Calculated properties

r²SCAN run on Au₇Ga₃Sn (C2/m) finished: worst-axis ρ0λ = 17.2 ×10⁻¹⁶ Ω m²
r²SCAN run on TiSb₂ (Pnma) finished: worst-axis ρ0λ = 99.3 ×10⁻¹⁶ Ω m²
r²SCAN run on La₄Ni₁₃C₄ (Cmmm) finished: worst-axis ρ0λ = 32.1 ×10⁻¹⁶ Ω m²
r²SCAN run on IrZn₂ (Pnma) finished: worst-axis ρ0λ = 22.5 ×10⁻¹⁶ Ω m²
r²SCAN run on HfRh₅Zn₄ (P4/mmm) finished: worst-axis ρ0λ = 14.8 ×10⁻¹⁶ Ω m²
r²SCAN run on Zr3Fe2Si4 (C2/m) finished: worst-axis ρ0λ = 37.0 ×10⁻¹⁶ Ω m²
r²SCAN run on Ba₆Rh₂PdAg (R3) finished: worst-axis ρ0λ = 43.9 ×10⁻¹⁶ Ω m²
r²SCAN run on LuNi₅ (P6/mmm) finished: worst-axis ρ0λ = 11.3 ×10⁻¹⁶ Ω m², transport spin polarization Pt = 9 %
r²SCAN run on Nb₆VAu (Cmmm) finished: worst-axis ρ0λ = 15.7 ×10⁻¹⁶ Ω m², transport spin polarization Pt = -1 %
r2SCAN+U run on CrRhO₄ (I4₁md) finished: worst-axis ρ0λ = 40.9 ×10⁻¹⁶ Ω m², transport spin polarization Pt = 100 %
r²SCAN run on Sc₆HfIn₅ (Immm) finished: worst-axis ρ0λ = 38.2 ×10⁻¹⁶ Ω m², transport spin polarization Pt = 3 %
r²SCAN run on ZnIn₄Ga₅ (C2) finished: worst-axis ρ0λ = 12.5 ×10⁻¹⁶ Ω m²
r²SCAN run on La₂Pd₄PtSn₃ (P4̄m2) finished: worst-axis ρ0λ = 49.4 ×10⁻¹⁶ Ω m²
r²SCAN run on Mn2CoRhAs2 (Pm) finished: worst-axis ρ0λ = 44.1 ×10⁻¹⁶ Ω m², transport spin polarization Pt = 29 %
r²SCAN run on YNi₂Al₁₀ (Cmcm) finished: worst-axis ρ0λ = 23.7 ×10⁻¹⁶ Ω m²
r²SCAN run on Ca2Ru2C3 (P21/c) finished: worst-axis ρ0λ = 45.9 ×10⁻¹⁶ Ω m²
r²SCAN run on Sc₆AsP₃S₂ (C2/m) finished: worst-axis ρ0λ = 20.7 ×10⁻¹⁶ Ω m²
r²SCAN run on PdZnInGa (Cm) finished: worst-axis ρ0λ = 13.3 ×10⁻¹⁶ Ω m²
r²SCAN run on PtCuSb (Cmce) finished: worst-axis ρ0λ = 30.0 ×10⁻¹⁶ Ω m²
r2SCAN+rVV10 run on RhBi4 (P4/nbm) finished: worst-axis ρ0λ = 18.0 ×10⁻¹⁶ Ω m²
r²SCAN run on MgPt₄ZnGa₂ (R3̄m) finished: worst-axis ρ0λ = 11.5 ×10⁻¹⁶ Ω m²